Calculated properties

According to r²SCAN+rVV10, the Ba-Bi compound BaBi [Cmmm, #65] has a magnetic moment per atom of 0.0 μB/atom.
According to r²SCAN, CuPt-type GaSb₀.₅As₀.₅ has a magnetic moment per atom of 0.0 μB/atom.
At the r²SCAN+rVV10 level, CsAlAs2O7 [P21/c] shows an average volume per atom of 14 A^3/atom.
According to HSE, AcPtSb [P213] has a theoretical band gap of 0.2 eV.
According to PBEsol, fully quasi-harmonic, NiMnN (nickel manganese nitride) [P4/mmm, #123] has a direction-averaged CLTE (PBEsol, full QHA, T = 300 K) of 6.8 ×10⁻⁶ K⁻¹.
At the r²SCAN+D4 level, CuBr (copper monobromide) [P4̄3n, #218] shows a magnetic moment per atom of 0.0 μB/atom.
According to r²SCAN+rVV10, NaOH·2H₂O [I4mm, #107] has a calculated density of 1.82 g cm⁻³ and a cohesive energy of the solid of 3.52 eV per atom.
When InN (F-43m) is measured, the band gap is 0.61 eV (zincblende, direct). At the HSE level, zinc blende indium mononitride shows a theoretical direct band gap of 0.518 eV.